ScGa2N3 (space group Cmc2_1), Hg_{Ga} (site 2 of 2), 1 out of 8 by DFT (PBEsol) (remark: doubtful: it relaxed to a cell whose proportions differ from the given one's by over 8%) → computed max. energy gap near EF 1.681 eV, computed occupied-unoccupied gap 0.000 eV
AgCr2Te4 (space group Fd-3m) by r2SCAN+rVV10 → interband imaginary permittivity ε″ at 0.5 eV 19, interband imaginary permittivity ε″ at 0.75 eV 14, interband imaginary permittivity ε″ at 1 eV 20, interband imaginary permittivity ε″ at 1.25 eV 6.4, interband imaginary permittivity ε″ at 1.5 eV 6.1, interband imaginary permittivity ε″ at 2 eV 7.8
In3GaAs4 (space group P-4m2) by AM05 → volume per atom 27.0 Å3/atom
C20H10Cl2N2O2 (space group P-1) by r2SCAN+rVV10 → CBM effective mass 3.10 m_0
cobalt monosilicide (CoSi) (space group P2_1/c), (012) facet, ISPIN = 1 by DFT (r2SCAN) → WF 4.89 eV [experiment: CoSi (P213): work function = 4.87 eV (polycrystal)]
CaPd5Bi2 (space group Immm) by DFT (r2SCAN) → average atomic basin volume of calcium from Bader analysis 13.0 Å^3, average atomic basin volume of palladium from Bader analysis 20.0 Å^3, average atomic basin volume of bismuth from Bader analysis 24.1 Å^3
YPd2Ga (space group Pnma) by DFT (r2SCAN) → magnetic moment 0.00 μ_B/atom
La2MnGa6 (space group Fm-3m) by DFT (r2SCAN) → magnetic moment 0.31 μ_B/atom
Sr2PdPt (space group P4/mmm) by DFT (r2SCAN) → magnitude of CQ(Pd) 7.31 MHz, highest Pd NQR frequency 2.19 MHz
SnVS3Se (space group P3m1) by r2SCAN+D3(BJ) → lowest zone-center optical phonon frequency (negative if imaginary) -41.75 cm-1
TiW4 (space group I4/m) by EAM (force field) → VRH shear modulus G 129.1 GPa, VRH-averaged elastic modulus E 329.7 GPa, elastic constant C11 408.3 GPa, elastic constant C12 149.4 GPa, elastic constant C13 170.7 GPa, elastic constant C33 417.0 GPa
ordered Al0.5In0.5Bi2Se4 (space group P2/m) by DFT (LDA) → DOS within ~0.4 eV of EF 0.385 states/eV per atom